Simulation summary

C16H4F6P2Se2 (space group P-1) by HSE06+D3(BJ) => cell volume V (30 atoms) 383.1 Å³, volume per atom 12.77 Å³
ordered Cd0.5Hg0.5S0.5Te0.5 (space group P3m1) by PET-OMAD-S (machine-learned potential) => cell volume V 118.4 Å³, number of atoms in the cell 4, volume per atom 29.60 Å³
Pr2Nd2NCl5 (space group C2/m) by r2SCAN+rVV10 => cell volume V (20 atoms) 499.4 Å³
Mn3MgC (space group Pm-3m) by GGA-PBEsol => cell volume V 56.75 Å³, number of formula units Z 1
TlGa2TeCl5 (space group P-1) by HSEsol => cell volume V 601.7 Å³, number of formula units Z 2
CaRu2Ga2B (space group P4/mmm) by r²SCAN => cell volume V (6 atoms) 95.28 Å³
SiHBr (space group P2_1/m) by rev-vdW-DF2 => cell volume V (Z = 2) 136.7 Å³
Ga3BP4 (space group Pmm2) by PET-MAD-S 1.6 (machine-learned potential) => cell volume V 142.3 Å³, number of formula units Z 1, volume per atom 17.78 Å³
kesterite Ag2ZnSiSe4 by r²SCAN => cell volume V (16 atoms) 385.9 Å³
Rb4KBaMg8Ga8(NO)F48·2H2O (space group P1) by r²SCAN => cell volume V 1079 Å³, number of formula units Z 1, volume per atom 13.83 Å³
HgBe3Te4 (space group P6_3mc) by r²SCAN => cell volume V 407.4 Å³, number of atoms in the cell 16, volume per atom 25.46 Å³
SrPb3F8 (space group I4/mmm) by r²SCAN => cell volume V 408.5 Å³, number of formula units Z 2